crystal  symmetry  case  method  remark  result
trigonal Hf2ZrSe4Te2  P3m1  -  HSE06+D3(BJ)  doubtful: it includes the strain energy of another functional's geometry  formation energy from the elements -1.34 eV/atom
trigonal cobalt vanadium germanide CoV3Ge2  P3m1  -  PET-OMat-S (machine-learned potential)  -  lowest q = 0 optical phonon frequency ν_opt (minus sign if imaginary) 62.77 cm-1
BaSrIrGa  R3m  -  PET-MAD-S 1.6 (machine-learned potential)  -  B0 24 GPa
cubic intermetallic MgZrIrIn  F-43m  -  hybrid DFT (HSE06)  without LO-TO splitting  maximum zone-center phonon frequency (no LO-TO splitting) 298 cm-1
BaMgMnTe3  Cmcm  -  r2SCAN+rVV10  -  net magnetic moment μ 0.00 Bohr magnetons per atom
HfNi4Al3  R-3m  Si substituting for Al (8-fold site), 1 in 12  SOGGA  -  electronic DOS in a window of about ±0.4 eV centered on the Fermi energy 0.550 states/eV per atom
chalcopyrite CuAlS2  I-42d  -  r2SCAN+rVV10  -  net magnetic moment μ 0.00 Bohr magnetons per atom
triclinic sodium vanadium oxide NaV6O15  P-1  -  DFT (r2SCAN)  the magnetic order is undecided  net magnetic moment μ 0.05 Bohr magnetons per atom
Pm-3m LuPd(100) on P21/c Ba3As14(011)  -  -  r2SCAN+rVV10  -  shortest nearest-neighbour distance across the interface 2.63 angstrom; interface dipole potential step ΔV -0.57 eV
tetragonal intermetallic Ni4Rh5Cu  P4/mmm  -  DFT (r2SCAN)  -  formation energy from the elements 0.08 eV/atom
orthorhombic ZnInON  Pca21  -  DFT (r2SCAN)  -  V/N 13.7 Å3/atom
tetragonal intermetallic CoNi2Al3  P4/mmm  -  DFT-PBEsol  -  theoretical band gap Eg 0.00 eV
triclinic C13H17NO3  P-1  -  r2SCAN+rVV10  -  hull distance 108 meV/atom; cohesive energy of the solid 4.80 eV/atom; volumetric mass density 1.37 g/cm^3
orthorhombic calcium palladium phosphide Ca3Pd4P4  Pmmm  -  DFT (r2SCAN)  -  B0 104 GPa
SrCu5As2  Immm  -  DFT (r2SCAN)  -  plasma frequency 4.39 eV; rms Fermi velocity ⟨v_F²⟩^(1/2) 6.26 ×10⁵ m/s; ρλ 16.4 ×10⁻¹⁶ Ω m²; lowest Drude plasma frequency 3.83 eV; maximum Drude plasma frequency 4.76 eV; ρλ product along the best axis 14.1 ×10⁻¹⁶ Ω m²
tetragonal intermetallic Sr2Pt3InSn4  P-4m2  -  DFT (r2SCAN)  -  DOS at the Fermi level 0.38 per eV per atom